First-principles data

Within DFT (PBEsol), Cs2NbF4 (space group I4/mmm, #139) is found to have a density of electronic states g(E) within roughly 0.2 eV on either side of the Fermi level of 0.773 states/eV per atom.
TaAu5 (space group P4/mmm, #123) was studied in DFT (PBEsol), where its elastic constant C33 equals 217.6 GPa, its elastic constant C44 equals 55.22 GPa, its ν (Hill average) equals 0.398, its isotropic aggregate VP equals 3.544 km/s, its polycrystalline transverse sound velocity equals 1.462 km/s and its Debye temperature (elastic) equals 191.5 K.
Within r2SCAN with spin–orbit coupling, CuCrS2 (copper chromium disulfide) (space group P3m1, #156) is found to have a MAE density of -0.28 MJ/m³ and a magnetic anisotropy energy (MAE) of -0.12 meV per magnetic atom.
BaGa4Al3 (space group P4/mmm, #123) was studied in DFT (r2SCAN) (remark: metallic, and in good metals electrons carry most of the heat), where its κel at room temperature from the Wiedemann–Franz relation equals 45 W/(m·K), its K/G equals 1.63, its longitudinal sound velocity vL equals 4.71 km/s, its transverse sound velocity equals 2.74 km/s, its average acoustic velocity equals 3.04 km/s, its Debye temperature TD equals 325 K and its κ_min equals 0.73 W/(m·K).
Sc2TeS2 (space group Immm, #71) was studied in Boltzmann equation in r2SCAN, where its off-diagonal share of κ_lat at room temperature with the r2SCAN meta-GGA equals 2.55 %, its ratio of maximum to minimum directional lattice thermal conductivity at room temperature from the Boltzmann transport equation with the r2SCAN functional equals 1.71, its lattice contribution to the thermal conductivity along the least conducting axis at room temperature, calculated by solving the BTE with the r²SCAN functional equals 4.41 W/(m·K), its r2SCAN average phonon linewidth-to-frequency ratio at room temperature equals 2.9 % and its directionally averaged lattice thermal conductivity κL at room temperature from the r2SCAN phonon BTE equals 6.15 W/(m·K).
Within DFT (r2SCAN), MnSiN2 (manganese silicon nitride) (space group Pna21, #33) is found to have a heat of formation of -1.04 eV atom⁻¹.
Ni substituting for Co in CoPdP (space group P4/nmm) (1 in 8) was studied in hybrid DFT (HSE06), where its density of electronic states g(E) within roughly 0.4 eV on either side of the Fermi level equals 0.234 states/eV per atom.
Within r2SCAN+rVV10, Rb2SnBr2Cl2 (space group I4/mmm, #139) is found to have an electron eff. mass (ab plane) of 0.23 m0 and an electron mass parallel to the c-axis of 5.0 m0.